Computed values

compound & space group & expt. & method & highest mode slope [cm-1/GPa] & highest mode Gruneisen parameter & least Gruneisen parameter of modes from 50 cm-1 & bulk modulus [GPa] \\
\hline
Ag2HgSI2 & Cmc21, no. 36 & - & r²SCAN+rVV10 & 1.4 & 0.12 & -0.08 & 30 \\
cubic strontium disilicide & - & bulk modulus 50.3 GPa (SrSi2 type) & r²SCAN & 11.2 & 1.74 & 0.62 & 63 \\
Fe3Ni2 & P4/mmm, no. 123 & Fe0.60Ni0.40 (alloy, Fm-3m): bulk modulus 129 GPa (paramagnetic-state modulus) & r²SCAN & 3.2 & 1.95 & 1.55 & 187 \\
η-carbide-type Ti3Zn3O & - & - & r²SCAN & 6.6 & 1.96 & 1.01 & 148 \\
CsCl-type RhIn & - & - & r²SCAN & 2.7 & 2.65 & 2.65 & 171 \\
CeCr2Al20 & Fd-3m, no. 227 & - & r²SCAN & 6.9 & 1.54 & 0.5 & 94 \\
L12 ScRh3 & - & - & r²SCAN & 2.8 & 2.36 & 1.9 & 204 \\
BeCN2 & I-42d, no. 122 & - & r²SCAN & 6.0 & 0.25 & -0.8 & 89 \\